We ran r²SCAN+rVV10 on BiCdO2F (space group P21/m) and found that its mh* (DOS) is 1.9 m0, its 300 K effective density of valence-band states NV is 6.8e+19 cm^-3 and its E(VB) − E(VB−1) is 0.00 eV.

We ran r2SCAN on Zr2Sn (space group P6_3/mmc, no. 194) and found that its ρ_calc is 7.542 g/cm³, its mean nearest-neighbor separation is 2.944 Å, its lattice parameter along the a axis is 5.062 Å, its lattice constant c is 5.976 Å and its closest interatomic contact involving tin is 2.923 Å.

When PdAg (space group P-6m2, no. 187) is calculated with r2SCAN, the modulus of rigidity (G) is 45.7 GPa, the elastic modulus is 124 GPa, the Poisson's ratio ν is 0.35, the ρ_calc is 11.1 g/cm³, the incompressibility K is 142 GPa and the universal elastic anisotropy index is 0.36.

We ran HSE06 on a neutral Se vacancy (next to 1 V and 2 W) in a sheet of WMoVSe6 (27-atom cell, from the pure elements) and found that its defect formation enthalpy ΔHf is 2.91 eV.